DFT results

| Formula | Symmetry | Functional | Result |
|---|---|---|---|
| orthorhombic LaPd₃Si | Imma | DFT-r2SCAN | E above hull 83 meV per atom; E_coh 5.01 eV per atom; electronic density of states at the Fermi level N(EF) 0.50 per eV per atom; band value of the electronic specific heat coefficient 5.85 mJ/(mol K²); calculated density 8.23 g/cc |
| tetragonal AgGa₂Ni₂ | P4/mbm | DFT-r2SCAN | E above hull 89 meV per atom; E_coh 3.80 eV per atom; electronic density of states at the Fermi level N(EF) 0.44 per eV per atom; band value of the electronic specific heat coefficient 5.15 mJ/(mol K²); calculated density 9.11 g/cc |
| orthorhombic InMg₂Sr | Cmcm | DFT-r2SCAN | E above hull 57 meV per atom; E_coh 2.17 eV per atom; electronic density of states at the Fermi level N(EF) 0.58 per eV per atom; band value of the electronic specific heat coefficient 5.44 mJ/(mol K²); calculated density 3.51 g/cc |
| orthorhombic CaGa₄LaRh₂ | Amm2 | DFT-r2SCAN | E above hull 37 meV per atom; E_coh 4.29 eV per atom; electronic density of states at the Fermi level N(EF) 0.45 per eV per atom; band value of the electronic specific heat coefficient 8.40 mJ/(mol K²); calculated density 7.05 g/cc |
| orthorhombic Co₅Ti | Cmmm | DFT-r2SCAN | E above hull 39 meV per atom; E_coh 4.82 eV per atom; electronic density of states at the Fermi level N(EF) 0.64 per eV per atom; band value of the electronic specific heat coefficient 9.00 mJ/(mol K²); calculated density 8.31 g/cc |
| orthorhombic GaPdRuZn | Pmmm | DFT-r2SCAN | E above hull 19 meV per atom; E_coh 4.12 eV per atom; electronic density of states at the Fermi level N(EF) 0.33 per eV per atom; band value of the electronic specific heat coefficient 3.16 mJ/(mol K²); calculated density 10.39 g/cc |
| orthorhombic AsDySe | Pnma | DFT-r2SCAN | E above hull 0.0 meV per atom; electronic density of states at the Fermi level N(EF) 0.005 per eV per atom; band value of the electronic specific heat coefficient 0.033 mJ/(mol K²); calculated density 7.88 g/cc |
| MnS5F | P1 | r2SCAN+rVV10 | E above hull 227 meV per atom; E_coh 3.39 eV per atom; electronic density of states at the Fermi level N(EF) 0.18 per eV per atom; band value of the electronic specific heat coefficient 3.01 mJ/(mol K²); calculated density 2.71 g/cc |
| LaAm5N6 | C2/m | DFT-r2SCAN | E above hull 15 meV per atom; E_coh 5.00 eV per atom; electronic density of states at the Fermi level N(EF) 0.79 per eV per atom; band value of the electronic specific heat coefficient 22.2 mJ/(mol K²); calculated density 12.38 g/cc; ΔEf with SOC -1.416 eV per atom |
| La8Ru3Ir | Cm | DFT-r2SCAN | E above hull 87 meV per atom; E_coh 5.11 eV per atom; electronic density of states at the Fermi level N(EF) 0.71 per eV per atom; band value of the electronic specific heat coefficient 20.2 mJ/(mol K²); calculated density 6.25 g/cc; ΔEf with SOC -0.312 eV per atom |
| orthorhombic Al₅La₂Rh₃ | Ibam | DFT-r2SCAN | E above hull 59 meV per atom; E_coh 5.06 eV per atom; electronic density of states at the Fermi level N(EF) 0.54 per eV per atom; band value of the electronic specific heat coefficient 12.8 mJ/(mol K²); calculated density 6.26 g/cc |
| cubic AlIr₇ | Fm3̄m | DFT-r2SCAN | E above hull 11 meV per atom; E_coh 6.93 eV per atom; electronic density of states at the Fermi level N(EF) 0.64 per eV per atom; band value of the electronic specific heat coefficient 12.16 mJ/(mol K²); calculated density 20.19 g/cc; ΔEf with SOC -0.253 eV per atom |
| monoclinic AgLa₄Rh₂ | Cc | DFT-r2SCAN | E above hull 27 meV per atom; E_coh 4.77 eV per atom; electronic density of states at the Fermi level N(EF) 0.83 per eV per atom; band value of the electronic specific heat coefficient 13.72 mJ/(mol K²); calculated density 7.52 g/cc |
| tetragonal ordered V₂Ga₂.₅Al₀.₅ | P4/m | DFT-r2SCAN | E above hull 64 meV per atom; E_coh 3.89 eV per atom; electronic density of states at the Fermi level N(EF) 0.47 per eV per atom; band value of the electronic specific heat coefficient 5.55 mJ/(mol K²); calculated density 6.70 g/cc |
| monoclinic Cu₂Si₄Zr₃ | C2/m | DFT-r2SCAN | E above hull 36 meV per atom; E_coh 5.51 eV per atom; electronic density of states at the Fermi level N(EF) 0.21 per eV per atom; band value of the electronic specific heat coefficient 4.50 mJ/(mol K²); calculated density 6.01 g/cc |
| tetragonal Ge₄MnSr₂Zn₃ | P4̄m2 | DFT-r2SCAN | E above hull 9 meV per atom; E_coh 3.11 eV per atom; electronic density of states at the Fermi level N(EF) 0.15 per eV per atom; band value of the electronic specific heat coefficient 3.6 mJ/(mol K²); calculated density 5.84 g/cc |
| hexagonal Cu₃SiZn₂ | P6₃/mmc | DFT-r2SCAN | E above hull 77 meV per atom; E_coh 3.24 eV per atom; electronic density of states at the Fermi level N(EF) 0.21 per eV per atom; band value of the electronic specific heat coefficient 3.00 mJ/(mol K²); calculated density 7.56 g/cc |
| rhombohedral Ir₂La₆PtRu | R3 | DFT-r2SCAN | E above hull 46 meV per atom; E_coh 5.67 eV per atom; electronic density of states at the Fermi level N(EF) 0.45 per eV per atom; band value of the electronic specific heat coefficient 10.6 mJ/(mol K²); calculated density 8.36 g/cc; ΔEf with SOC -0.657 eV per atom |
| tetragonal Co₉MnNb₂ | P4/mmm | DFT-r2SCAN | E above hull 123 meV per atom; E_coh 4.86 eV per atom; electronic density of states at the Fermi level N(EF) 0.70 per eV per atom; band value of the electronic specific heat coefficient 19.8 mJ/(mol K²); calculated density 8.97 g/cc |
| monoclinic CeLiPu₂S₄ | P2/m | DFT-r2SCAN | E above hull 42 meV per atom; E_coh 5.08 eV per atom; electronic density of states at the Fermi level N(EF) 0.47 per eV per atom; band value of the electronic specific heat coefficient 8.88 mJ/(mol K²); calculated density 6.98 g/cc; ΔEf with SOC -2.066 eV per atom |
| trigonal Ag₃P₂S₈ | P3̄m1 | r2SCAN+rVV10 | E above hull 95 meV per atom; E_coh 3.29 eV per atom; electronic density of states at the Fermi level N(EF) 0.20 per eV per atom; band value of the electronic specific heat coefficient 6.1 mJ/(mol K²); calculated density 3.33 g/cc |
| orthorhombic CeIn₄Ni | Cmcm | DFT-r2SCAN | E above hull 0.0 meV per atom; E_coh 3.50 eV per atom; electronic density of states at the Fermi level N(EF) 0.40 per eV per atom; band value of the electronic specific heat coefficient 5.70 mJ/(mol K²); calculated density 8.05 g/cc |
| orthorhombic NbTa₅ | Cmmm | DFT-r2SCAN | E above hull 9 meV per atom; E_coh 7.70 eV per atom; electronic density of states at the Fermi level N(EF) 1.27 per eV per atom; band value of the electronic specific heat coefficient 17.94 mJ/(mol K²); calculated density 15.3 g/cc; ΔEf with SOC -0.002 eV per atom |
| tetragonal CuRuZn₂ | P4/mmm | DFT-r2SCAN | E above hull 0.0 meV per atom; E_coh 3.42 eV per atom; electronic density of states at the Fermi level N(EF) 0.36 per eV per atom; band value of the electronic specific heat coefficient 3.40 mJ/(mol K²); calculated density 9.51 g/cc |
| monoclinic Rh₃Ti₂Zn₂ | C2/m | DFT-r2SCAN | E above hull 88 meV per atom; E_coh 4.78 eV per atom; electronic density of states at the Fermi level N(EF) 0.37 per eV per atom; band value of the electronic specific heat coefficient 6.02 mJ/(mol K²); calculated density 8.79 g/cc |
| orthorhombic Au₅Mg₆Zn | Immm | DFT-r2SCAN | E above hull 11 meV per atom; E_coh 2.94 eV per atom; electronic density of states at the Fermi level N(EF) 0.27 per eV per atom; band value of the electronic specific heat coefficient 7.7 mJ/(mol K²); calculated density 9.48 g/cc; ΔEf with SOC -0.541 eV per atom |
| Ca3Mg4Cu2 | C2/m | DFT-r2SCAN | E above hull 117 meV per atom; E_coh 2.33 eV per atom; electronic density of states at the Fermi level N(EF) 0.61 per eV per atom; band value of the electronic specific heat coefficient 12.96 mJ/(mol K²); calculated density 2.47 g/cc |
| orthorhombic Nb₅P₆Ti₅ | Amm2 | DFT-r2SCAN | E above hull 59 meV per atom; E_coh 5.81 eV per atom; electronic density of states at the Fermi level N(EF) 0.59 per eV per atom; band value of the electronic specific heat coefficient 22.2 mJ/(mol K²); calculated density 6.26 g/cc |
| Eu2CrO3 | Immm | r2SCAN+U | E above hull 45 meV per atom; electronic density of states at the Fermi level N(EF) 0.68 per eV per atom; band value of the electronic specific heat coefficient 9.60 mJ/(mol K²); calculated density 7.89 g/cc |
| Ca2MnScO6 | P21/c | r2SCAN+U | E above hull 77 meV per atom; electronic density of states at the Fermi level N(EF) 0.76 per eV per atom; band value of the electronic specific heat coefficient 17.9 mJ/(mol K²); calculated density 4.03 g/cc |
| cubic Ca₃GaMg | Pm3̄m | DFT-r2SCAN | E above hull 84 meV per atom; E_coh 2.37 eV per atom; electronic density of states at the Fermi level N(EF) 0.64 per eV per atom; band value of the electronic specific heat coefficient 7.55 mJ/(mol K²); calculated density 2.36 g/cc |
| orthorhombic InSc₂Zr₅ | Amm2 | DFT-r2SCAN | E above hull 92 meV per atom; E_coh 4.95 eV per atom; electronic density of states at the Fermi level N(EF) 1.15 per eV per atom; band value of the electronic specific heat coefficient 21.68 mJ/(mol K²); calculated density 5.90 g/cc |